First-principles data

With BEEF-vdW, we obtain for the Sc-Au-Cu-Ag compound Sc2Au2CuAg in I4/mmm, No. 139 a unit cell volume of 440.7 Å³ and a number of atoms in the cell of 24.

Calculations on Rb4In4Po3Te in Cm, No. 8 with GGA-PBEsol yield a conventional cell volume of 964.4 Å³ and a number of formula units Z of 2.

Calculations on Rb3Ag2NpBr9 in P-3m1 with r²SCAN+U yield a unit cell volume (15 atoms) of 532.8 Å³.

Calculations on InTaS2 in P-6m2 with r²SCAN yield a volume of the unit cell of 81.84 Å³ and a number of atoms in the cell of 4.

Calculations on PrOBr in P4/nmm with GGA-PBEsol yield a unit-cell volume (Z = 2) of 123.7 Å³ and a volume per atom of 20.62 Å³.

Calculations on Sr3BN3 in P4/mmm, No. 123 with GGA-PBEsol yield a unit-cell volume (Z = 1) of 119.7 Å³.

With r²SCAN, we obtain for Hf2Ti2Ag3 in I4/mmm a conventional cell volume of 260.0 Å³ and a number of atoms in the cell of 14.

Calculations on SrO2 in Cmcm with PET-OMat-S (machine-learned potential) yield a unit-cell volume of 212.8 Å³ and a number of formula units Z of 4.

With r²SCAN+rVV10, we obtain for InGe6Se8 in R-3 a conventional cell volume (hexagonal axes) of 1135 Å³ and a number of formula units Z of 3.

Calculations on barium hafnium antimonide (BaHfSb2) in R-3m, No. 166 with revTPSS yield a unit-cell volume (hexagonal axes) of 377.0 Å³ and a number of formula units Z of 3.

Calculations on the Ta-W compound TaW2 in Fmmm, No. 69 with r²SCAN yield a conventional cell volume of 197.6 Å³ and a number of formula units Z of 4.

With HSE, we obtain for Hf6NiAs2 in P-62m a cell volume of 169.0 Å³, a number of formula units Z of 1 and a volume per atom of 18.78 Å³.

Calculations on HfTiZrNi4Sb4 in I-4 with r²SCAN yield a conventional cell volume of 427.1 Å³ and a number of atoms in the cell of 22.

With r²SCAN, we obtain for calcium silver carbide (Ca2AgC) in Cmcm, No. 63 a cell volume V of 349.5 Å³ and a number of formula units Z of 4.

With r²SCAN, we obtain for the Mn-Cu-Al compound MnCuAl2 in I4/mmm, No. 139 a unit cell volume of 107.3 Å³ and a number of atoms in the cell of 8.

Calculations on CsHg5Cl11 in C2/m with r²SCAN+rVV10 yield a cell volume of 941.8 Å³ and a number of formula units Z of 2.

Calculations on Tb4As2Se3 in Cm with r²SCANh yield a unit cell volume (54 atoms) of 1474 Å³.

Calculations on the Zr-Ir-Zn compound ZrIr2Zn in Fm-3m, No. 225 with HSE yield a volume of the unit cell of 248.8 Å³, a number of formula units Z of 4 and a volume per atom of 15.55 Å³.

With GGA-PBEsol, we obtain for the Ti-Ni-Al compound TiNi3Al5 in Imm2, No. 44 a cell volume V (Z = 2) of 271.8 Å³.

With PET-OMat-S (machine-learned potential), we obtain for zirconium tin sulfide (ZrSn3S8) in R-3m, No. 166 a cell volume (hexagonal axes, 36 atoms) of 876.5 Å³.

Calculations on silver indium gallium sulfide (Ag2In7Ga3S16) in R3m, No. 160 with r²SCAN yield a cell volume (hexagonal axes) of 1837 Å³ and a number of formula units Z of 3.

With r²SCAN+U, we obtain for CrMoO4F in P4/nmm a unit cell volume of 183.5 Å³ and a number of formula units Z of 2.

With GGA-PBEsol, we obtain for In2Al2PSb2As in Cmm2, No. 35 a unit cell volume (16 atoms) of 443.6 Å³.

Calculations on the In-Sn compound In7Sn2 in P-31m, No. 162 with PET-OMAD-S (machine-learned potential) yield a conventional cell volume of 232.5 Å³ and a number of atoms in the cell of 9.

With CHGNet 0.3.0 (machine-learned potential), we obtain for ZrAl2 in P6/mmm a cell volume (3 atoms) of 55.31 Å³.

With r²SCAN, we obtain for zinc zirconium fluoride (ZnZrF6) in R-3, No. 148 a volume of the unit cell (hexagonal axes, Z = 3) of 357.6 Å³.

Calculations on CaGaH5 in P21 with r²SCAN+D3(BJ) yield a unit-cell volume of 144.1 Å³ and a number of formula units Z of 2.

With r²SCAN, we obtain for yttrium lithium germanide (Y3Li4Ge4) in Immm, No. 71 a cell volume V (22 atoms) of 411.9 Å³.

With r²SCAN, we obtain for SrAu2SnSe3S in P1 a cell volume V of 226.1 Å³ and a number of formula units Z of 1.

Calculations on Ca2O2Cl3 in C2/m, No. 12 with HSE yield a unit cell volume (14 atoms) of 324.4 Å³.

With GGA-PBEsol, we obtain for the Ru-Rh-Ni-Al compound RuRhNiAl in F-43m, No. 216 a unit-cell volume (Z = 4) of 201.8 Å³.

With r²SCAN+rVV10, we obtain for lanthanum hafnium selenide (LaHfSe3) in C2/m, No. 12 a cell volume V of 513.2 Å³, a number of formula units Z of 4 and a volume per atom of 25.66 Å³.